Computed values

Eu2NiRhIn4 (space group Amm2, orthorhombic) | r2SCAN meta-GGA | DOS at the Fermi level: 0.72 per eV per atom
Ba2Al7Si (space group P-4m2, tetragonal), (001) face, a half-occupied layer of Ba termination above Al and AlSi and, on the other side, a half-occupied layer of Ba termination above Al and 2 Al | r2SCAN meta-GGA | averaged surface energy E_surf: 1.01 J/m² | mean tensile surface stress τ (in-plane average): 1.3 N/m
Sr2FeF7 (space group P21/c, monoclinic) | r2SCAN+U | average phonon frequency of the Sr atoms: 143 cm-1 | average phonon frequency of the Fe atoms: 264 cm-1 | average phonon frequency of the F atoms: 281 cm-1
C22H36CuN6O12 (space group P-1, triclinic) | r2SCAN+rVV10 | V/N: 8.2 A^3/atom